Calculated properties

| formula | symmetry | method | result |
|---|---|---|---|
| IrCa2O4 | I4/mmm | PBEsol | conventional cell volume 177.3 Å³; number of formula units Z 2 |
| Rb2MgSnSe4 | I-42m | r2SCAN+rVV10 | unit cell volume 471.5 Å³; number of formula units Z 2 |
| GeC | P-6m2 | LAK | unit cell volume 22.71 Å³; number of atoms in the cell 2 |
| ReMnS4 | P2/m | PET-OMat-S (machine-learned potential) | unit cell volume 91.12 Å³; number of atoms in the cell 6 |